Formula	Space group	Case	Functional	Intragranular κ_lat along the b axis (grain size 100 nm) [W/m·K]
orthorhombic K3Y(BO3)2	No. 58	T = 300 K	r2SCAN meta-GGA	1.1